In2NP in P3m1, zirconium incorporated on the indium sublattice (site 2 of 6), 1 out of 18
functional: MACE-MPA-0 (machine-learned potential)
substitution energy E_sub: -1.28 eV

La2Zn4Al3Si in C222, gallium incorporated on the zinc sublattice (site 2 of 3), 1 out of 12
functional: MACE-MPA-0 (machine-learned potential)
substitution energy E_sub: -0.20 eV